Calculated properties

At the PBEsol+DMFT level, orthorhombic Co3Fe (space group No. 59) shows an electronic heat capacity coefficient γ of 47.36 mJ/(mol K²).
According to r2SCAN meta-GGA, monoclinic Ir2SrBa3O9 (space group No. 15) has a vibrational entropy (50 K) of 56 J/(mol K), a vibrational entropy (100 K) of 144 J/(mol K), a vibrational entropy (200 K) of 296 J/(mol K), a vibrational entropy (298 K) of 411 J/(mol K), a vibrational entropy (600 K) of 646 J/(mol K) and a vibrational entropy (1000 K) of 831 J/(mol K).
According to r2SCAN meta-GGA, Mg2Ir5AlP2 (space group P4/mbm) has an energy above hull of 95 meV/atom, a cohesive energy of 5.54 eV/atom, a states at Fermi level of 0.26 per eV per atom, an unenhanced Sommerfeld coefficient of 6.0 mJ/(mol K²), a density of 12.55 g/cm³ and a formation energy with spin-orbit coupling of -0.571 eV/atom.
At the r2SCAN meta-GGA level, monoclinic Au3RhMg2 (space group No. 6) shows an energy above hull of 94 meV/atom, a cohesive energy of 3.56 eV/atom, a states at Fermi level of 0.43 per eV per atom, an unenhanced Sommerfeld coefficient of 6.06 mJ/(mol K²), a density of 12.3 g/cm³ and a formation energy with spin-orbit coupling of -0.385 eV/atom.
According to PBEsol+DMFT, hexagonal Sn2V (space group No. 181) has an electronic heat capacity coefficient γ of 18.123 mJ/(mol K²).
At the r2SCAN meta-GGA level, orthorhombic MnCrTa (space group No. 74) shows an energy above hull of 90 meV/atom, a cohesive energy of 4.89 eV/atom, a states at Fermi level of 1.00 per eV per atom, an unenhanced Sommerfeld coefficient of 7.05 mJ/(mol K²), a density of 11.64 g/cm³ and a formation energy with spin-orbit coupling of -0.002 eV/atom.
According to r2SCAN+rVV10, monoclinic Bi2La6Te3Se (space group No. 12) has an energy above hull of 18 meV/atom, a cohesive energy of 5.12 eV/atom, a states at Fermi level of 0.43 per eV per atom, an unenhanced Sommerfeld coefficient of 12.2 mJ/(mol K²), a density of 7.04 g/cm³ and a formation energy with spin-orbit coupling of -1.726 eV/atom.
At the r2SCAN+rVV10 level, amorphous La61Hf39 oxide (remark: a learned potential made the glass) shows a vibrational entropy at 300 K of 2.92 k_B per atom and a zero-point energy of 55.7 meV/atom.
According to r2SCAN meta-GGA, monoclinic Ir2Rh4Ti7B8 (space group No. 6) has an energy above hull of 55 meV/atom, a cohesive energy of 6.57 eV/atom, a states at Fermi level of 0.38 per eV per atom, an unenhanced Sommerfeld coefficient of 18.7 mJ/(mol K²), a density of 8.65 g/cm³ and a formation energy with spin-orbit coupling of -0.930 eV/atom.
At the r2SCAN meta-GGA level, WNi4Ru (space group F-43m) shows an energy above hull of 44 meV/atom, a cohesive energy of 5.49 eV/atom, a states at Fermi level of 0.46 per eV per atom, an unenhanced Sommerfeld coefficient of 6.60 mJ/(mol K²), a density of 12.37 g/cm³ and a formation energy with spin-orbit coupling of -0.002 eV/atom.
At the r2SCAN meta-GGA level, NaRuO2 (space group C2/m) shows an energy above hull of 62 meV/atom, a cohesive energy of 4.57 eV/atom, a states at Fermi level of 0.11 per eV per atom, an unenhanced Sommerfeld coefficient of 1.04 mJ/(mol K²) and a density of 6.02 g/cm³.
At the PBEsol+DMFT level, tetragonal GaNi4Pt4 (space group No. 139) shows an electronic heat capacity coefficient γ of 50.400 mJ/(mol K²).
At the r2SCAN meta-GGA level, orthorhombic W3Nb3Ta2 (space group No. 71) shows an energy above hull of 42 meV/atom, a cohesive energy of 7.42 eV/atom, a states at Fermi level of 0.79 per eV per atom, an unenhanced Sommerfeld coefficient of 14.80 mJ/(mol K²), a density of 14.44 g/cm³ and a formation energy with spin-orbit coupling of -0.021 eV/atom.
At the r2SCAN+U, harmonic, at constant volume level, beta-Li2TiO3 (space group C2/c) shows a harmonic heat capacity at 298 K by r2SCAN+U of 111.0 J/(mol K). As measured, it has a heat capacity of 109.9 J/(mol K) (298.15 K).
According to r2SCAN meta-GGA, tetragonal Rh9CoFe2 (space group No. 123) has an energy above hull of 25 meV/atom, a cohesive energy of 5.31 eV/atom, a states at Fermi level of 0.82 per eV per atom, an unenhanced Sommerfeld coefficient of 23.2 mJ/(mol K²) and a density of 11.32 g/cm³.
At the r2SCAN meta-GGA level, monoclinic VNbTa4 (space group No. 12) shows an energy above hull of 49 meV/atom, a cohesive energy of 7.15 eV/atom, a states at Fermi level of 1.09 per eV per atom, an unenhanced Sommerfeld coefficient of 15.42 mJ/(mol K²), a density of 13.77 g/cm³ and a formation energy with spin-orbit coupling of 0.003 eV/atom.
According to r2SCAN meta-GGA, monoclinic Cu2AgSe2 (space group No. 15) has an energy above hull of 92 meV/atom, a cohesive energy of 3.23 eV/atom, a states at Fermi level of 0.32 per eV per atom, an unenhanced Sommerfeld coefficient of 3.75 mJ/(mol K²) and a density of 6.69 g/cm³.
At the r2SCAN meta-GGA level, tetragonal MnZr8 (space group No. 139) shows an energy above hull of 92 meV/atom, a cohesive energy of 5.35 eV/atom, a states at Fermi level of 1.27 per eV per atom, an unenhanced Sommerfeld coefficient of 27.00 mJ/(mol K²) and a density of 6.43 g/cm³.
According to r2SCAN meta-GGA, tetragonal AlCr4V5 (space group No. 123) has an energy above hull of 77 meV/atom, a cohesive energy of 4.12 eV/atom, a states at Fermi level of 0.84 per eV per atom, an unenhanced Sommerfeld coefficient of 19.7 mJ/(mol K²) and a density of 6.20 g/cm³.
At the PBEsol+DMFT level, orthorhombic ZrTiGe (space group No. 46) (at the lattice parameters of TiNbGe) (remark: doubtful: differences from other cells or methods may come from unequal k-meshes, smearings or other settings) shows an electronic heat capacity coefficient γ of 4.398 mJ/(mol K²).
According to r2SCAN meta-GGA, Cr2AlSi3 (space group P4mm) has an energy above hull of 43 meV/atom, a cohesive energy of 4.31 eV/atom, a states at Fermi level of 0.28 per eV per atom, an unenhanced Sommerfeld coefficient of 3.90 mJ/(mol K²) and a density of 4.92 g/cm³.
At the r2SCAN meta-GGA level, trigonal Au2K6Rb2O (space group No. 162) shows an energy above hull of 58 meV/atom, a cohesive energy of 1.87 eV/atom, a states at Fermi level of 0.46 per eV per atom, an unenhanced Sommerfeld coefficient of 12.0 mJ/(mol K²), a density of 2.64 g/cm³ and a formation energy with spin-orbit coupling of -0.374 eV/atom.
According to r2SCAN meta-GGA, Pd2SnSb (space group Pmma) has an energy above hull of 0.0 meV/atom, a cohesive energy of 3.97 eV/atom, a states at Fermi level of 0.37 per eV per atom, an unenhanced Sommerfeld coefficient of 3.52 mJ/(mol K²), a density of 9.26 g/cm³ and a formation energy with spin-orbit coupling of -0.460 eV/atom.
At the PBEsol+DMFT level, a sheet of tetragonal CoTe (space group No. 129) (number of layers: 1) shows an electronic heat capacity coefficient γ of 9.440 mJ/(mol K²).